crystal, space group, theory, largest local d moment surviving at long times in the paramagnet [μ_B], largest instantaneous d-shell moment m_inst [μ_B]
orthorhombic intermetallic MnFeZn₄, Immm, PBEsol+DMFT, 3.215, 3.392